Computed values

When n-type conduction in calcium borohydride borate [Cmc21] is calculated with HSE06 with spin–orbit coupling, the thermoelectric power at room temperature and a carrier density of 1e+18 cm⁻³ is -480 uV/K, the thermoelectric power at room temperature and a carrier density of 1e+19 cm⁻³ is -285 uV/K and the thermoelectric power at room temperature and a carrier density of 1e+20 cm⁻³ is -117 uV/K.

We ran r2SCAN on Ca4IrZn3 [Pmm2] and found that its DOS at the Fermi level is 0.58 per eV per atom.